Task: estimate the GFN1-xTB (tight binding) result for SnSi₅ (Imm2).
Answer: unit-cell volume 279.1 Å³ and number of formula units Z 2

Task: estimate the r2SCAN+rVV10 result for InSb₂Se₃ (P-1).
Answer: volume of the unit cell 349.8 Å³, number of formula units Z 2 and volume per atom 29.15 Å³

Task: estimate the GGA-PBEsol result for Ni₃PdGe₂Si₂ (Pm).
Answer: unit-cell volume 105.4 Å³ and number of atoms in the cell 8

Task: estimate the HSE result for Mg6CuAg (I4/mmm).
Answer: volume of the conventional unit cell (16 atoms) 318.3 Å³